DFT results

Task: estimate the DFT-PBEsol result for TiZrC2 in R-3m, #166.
Answer: cell volume V (hexagonal axes) 135.8 Å³ and number of formula units Z 3

Task: estimate the PBE+U result for VTl5F9 in Pmc21, #26.
Answer: cell volume V 615.9 Å³ and number of atoms in the cell 30

Q: What does HSE06+D3 give for Rb2P2S6 in Immm, #71?
A: The cell volume V is 511.8 Å³ and the number of atoms in the cell is 20.

Q: What does HSEsol give for Cu2Ta in I4/mmm, #139?
A: The cell volume V (Z = 2) is 81.45 Å³.

Task: estimate the r2SCAN+rVV10 result for Mo3KSe9 in P1, #1.
Answer: cell volume V (Z = 1) 315.5 Å³

Task: estimate the r2SCAN+U result for CoK2Cl4F2 in C2/m, #12.
Answer: cell volume V (18 atoms) 403.0 Å³

Q: What does rigid-ion Morse (force field) give for Zr2SrBaO6 in Pmm2, #25 (remark: doubtful)?
A: The cell volume V (10 atoms) is 145.8 Å³.

Task: estimate the DFT-PBEsol result for Sn7Si in Cm, #8.
Answer: cell volume V (16 atoms) 520.4 Å³

Task: estimate the DFT-PBEsol result for Sr3BiBr3 in Pm-3m.
Answer: cell volume V 262.2 Å³ and number of atoms in the cell 7

Task: estimate the DFT (r2SCAN) result for NbHf2Si2 in P4/mbm, #127.
Answer: cell volume V 172.3 Å³ and number of atoms in the cell 10

Q: What does optB88-vdW give for iridium diselenide in P42/mnm, #136?
A: The cell volume V is 128.8 Å³ and the number of atoms in the cell is 6.

Q: What does DFT (r2SCAN) give for Cu4Ag5 in Fmm2, #42?
A: The cell volume V is 531.3 Å³ and the number of formula units Z is 4.

Task: estimate the vdW-DF3-opt2 result for HfGeTe4 in Cmc21, #36.
Answer: cell volume V 698.2 Å³ and number of formula units Z 4

Q: What does DFT (r2SCAN) give for CaLaNi2Si2 in P-3m1?
A: The cell volume V (6 atoms) is 119.2 Å³.

Task: estimate the DFT (LDA) result for AlGa2InSb2As2 in Cm, #8.
Answer: cell volume V 421.2 Å³, number of formula units Z 2 and volume per atom 26.32 Å³

Q: What does PET-OMat-S (machine-learned potential) give for FeSi-type chromium monosilicide?
A: The cell volume V (8 atoms) is 96.59 Å³.

Task: estimate the DFT (r2SCAN) result for GaZnFe4C2 in P-6m2, #187.
Answer: cell volume V 84.08 Å³, number of formula units Z 1 and volume per atom 10.51 Å³

Task: estimate the PET-OMat-S (machine-learned potential) result for In2GeTe in I-42d.
Answer: cell volume V 547.1 Å³, number of atoms in the cell 16 and volume per atom 34.19 Å³

Task: estimate the r2SCAN+rVV10 result for InPtCl7 in C222, #21.
Answer: cell volume V 1032 Å³ and number of formula units Z 4

Q: What does DFT (r2SCAN) give for ZrNiGe4 in P4/mmm?
A: The cell volume V is 106.1 Å³, the number of atoms in the cell is 6 and the volume per atom is 17.69 Å³.

Task: estimate the DFT (r2SCAN) result for V4MgS8 in F-43m, #216.
Answer: cell volume V 961.0 Å³ and number of atoms in the cell 52

Task: estimate the DFT (r2SCAN) result for La8CuSn2 in C2/m.
Answer: cell volume V (22 atoms) 709.5 Å³ and volume per atom 32.25 Å³

Q: What does DFT (r2SCAN) give for CsAsS2 in P21/c, #14?
A: The cell volume V is 575.0 Å³ and the number of atoms in the cell is 16.

Q: What does DFT-PBE give for K3Cl2Br in I4/mmm, #139?
A: The cell volume V is 412.3 Å³ and the number of atoms in the cell is 12.

Q: What does DFT (r2SCAN) give for FeB-type manganese monoboride in Pnma, #62?
A: The cell volume V is 66.72 Å³ and the number of atoms in the cell is 8.

Q: What does WC give for SnAl4SiSe2 in I-4, #82?
A: The cell volume V (16 atoms) is 406.9 Å³.

Q: What does GFN1-xTB (tight binding) give for In8P7As in R3, #146?
A: The cell volume V (hexagonal axes) is 1142 Å³ and the number of atoms in the cell is 48.

Task: estimate the EAM (force field) result for PbAgNi2 in Fm-3m, #225.
Answer: cell volume V 277.3 Å³ and number of formula units Z 4

Task: estimate the DFT-PBEsol result for Al5Ag in P-62m, #189.
Answer: cell volume V (6 atoms) 99.11 Å³

Q: What does DFT-PBEsol give for Ca2BrCl7 in P1?
A: The cell volume V is 265.6 Å³ and the number of atoms in the cell is 10.

Task: estimate the DFT (r2SCAN) result for Mn2Cu2N in P4/mmm.
Answer: cell volume V 59.85 Å³, number of atoms in the cell 5 and volume per atom 11.97 Å³

Task: estimate the MACE-MPA-0 (machine-learned potential) result for W2V5Ti in I4/mmm, #139.
Answer: cell volume V 230.9 Å³ and number of formula units Z 2